[r²SCAN] Mn3Co (space group P6_3/mmc), under an applied pressure of 2 GPa: lattice constant a = 4.908 Å, lattice constant c = 3.897 Å, density = 9.139 g/cm³, mean distance to the nearest neighbour = 2.398 Å, mean distance from the Co site to its 12 nearest neighbours = 2.443 Å